First-principles data

formula	space group	functional	remark	result	measured
triclinic Ag3Zn4Al4	P-1, triclinic	r²SCAN	metallic, and in good metals electrons carry most of the heat	K/μ 4.19; longitudinal speed of sound 4.23 km/s; transverse speed of sound 1.80 km/s; vm 2.03 km/s; Debye characteristic temperature 242 K; minimum lattice thermal conductivity κ_min 0.69 W m-1 K-1	-
monoclinic Y2NiRuO6	P21/c, monoclinic	r2SCAN+U	-	K/μ 2.62; longitudinal speed of sound 6.70 km/s; transverse speed of sound 3.37 km/s; vm 3.78 km/s; Debye characteristic temperature 502 K; minimum lattice thermal conductivity κ_min 1.5 W m-1 K-1	-
monoclinic SrAu11Ga	C2/m, monoclinic	r²SCAN	metallic, and in good metals electrons carry most of the heat	K/μ 6.14; longitudinal speed of sound 2.99 km/s; transverse speed of sound 1.09 km/s; vm 1.24 km/s; Debye characteristic temperature 138 K; minimum lattice thermal conductivity κ_min 0.40 W m-1 K-1	-
Ag2PdF6	P-31m	r²SCAN	-	K/μ 6.97; longitudinal speed of sound 4.01 km/s; transverse speed of sound 1.39 km/s; Debye characteristic temperature 194 K; minimum lattice thermal conductivity κ_min 0.64 W m-1 K-1	-
tetragonal Co3GaAl2	P4/mmm, tetragonal	r²SCAN	metallic, and in good metals electrons carry most of the heat	K/μ 1.42; longitudinal speed of sound 6.87 km/s; transverse speed of sound 4.13 km/s; vm 4.57 km/s; Debye characteristic temperature 603 K; minimum lattice thermal conductivity κ_min 1.7 W m-1 K-1	-
trigonal Ca3TeS2	P-3m1, trigonal	r2SCAN+rVV10	-	K/μ 1.46; longitudinal speed of sound 5.56 km/s; transverse speed of sound 3.33 km/s; vm 3.69 km/s; Debye characteristic temperature 372 K; minimum lattice thermal conductivity κ_min 0.78 W m-1 K-1	-
monoclinic Ba7Pd4Pt	Cm, monoclinic	r²SCAN	metallic, and in good metals electrons carry most of the heat	K/μ 2.48; longitudinal speed of sound 2.58 km/s; transverse speed of sound 1.32 km/s; vm 1.48 km/s; Debye characteristic temperature 133 K; minimum lattice thermal conductivity κ_min 0.26 W m-1 K-1	-
triclinic C10H11BrN4	P-1, triclinic	r2SCAN+rVV10	-	K/μ 2.78; longitudinal speed of sound 3.34 km/s; transverse speed of sound 1.65 km/s; vm 1.85 km/s; Debye characteristic temperature 255 K; minimum lattice thermal conductivity κ_min 0.79 W m-1 K-1	-
hexagonal Zr5InBi3	P63/mcm, hexagonal	r²SCAN	metallic, and in good metals electrons carry most of the heat	K/μ 1.85; longitudinal speed of sound 4.32 km/s; transverse speed of sound 2.42 km/s; vm 2.69 km/s; Debye characteristic temperature 282 K; minimum lattice thermal conductivity κ_min 0.63 W m-1 K-1	-
ZrMn12	C2	r²SCAN	metallic, and in good metals electrons carry most of the heat	K/μ 1.04; longitudinal speed of sound 4.90 km/s; transverse speed of sound 3.19 km/s; vm 3.49 km/s; Debye characteristic temperature 422 K; minimum lattice thermal conductivity κ_min 1.0 W m-1 K-1	-
monoclinic CaV3O5	P21/m, monoclinic	r2SCAN+U	-	K/μ 1.93; longitudinal speed of sound 7.83 km/s; transverse speed of sound 4.34 km/s; vm 4.83 km/s; Debye characteristic temperature 656 K; minimum lattice thermal conductivity κ_min 1.9 W m-1 K-1	-
hexagonal Dy3NiAlS7	P63, hexagonal	r²SCAN	-	K/μ 1.78; longitudinal speed of sound 4.72 km/s; transverse speed of sound 2.67 km/s; vm 2.97 km/s; Debye characteristic temperature 325 K; minimum lattice thermal conductivity κ_min 0.76 W m-1 K-1	-
monoclinic Y3GaOS	P21/m, monoclinic	r²SCAN	metallic, and in good metals electrons carry most of the heat	K/μ 1.59; longitudinal speed of sound 5.15 km/s; transverse speed of sound 3.01 km/s; vm 3.34 km/s; Debye characteristic temperature 350 K; minimum lattice thermal conductivity κ_min 0.77 W m-1 K-1	-
Ba2NdMoO6	C2/m	r2SCAN+U	-	K/μ 2.99; longitudinal speed of sound 5.48 km/s; transverse speed of sound 2.64 km/s; vm 2.96 km/s; Debye characteristic temperature 353 K; minimum lattice thermal conductivity κ_min 0.96 W m-1 K-1	-
tetragonal TiAgZn6	P4/mmm, tetragonal	r²SCAN	metallic, and in good metals electrons carry most of the heat	K/μ 2.18; longitudinal speed of sound 4.68 km/s; transverse speed of sound 2.50 km/s; vm 2.79 km/s; Debye characteristic temperature 339 K; minimum lattice thermal conductivity κ_min 0.90 W m-1 K-1	-
trigonal lead germanate (Pb5Ge3O11)	P3, trigonal	r²SCAN	-	K/μ 1.64; longitudinal speed of sound 3.06 km/s; transverse speed of sound 1.78 km/s; vm 1.97 km/s; Debye characteristic temperature 227 K; minimum lattice thermal conductivity κ_min 0.55 W m-1 K-1	longitudinal speed of sound 3.01 km/s, transverse speed of sound 1.806 km/s (trigonal, single crystal, 298 K, Hill average of single-crystal constants, adiabatic, resonance)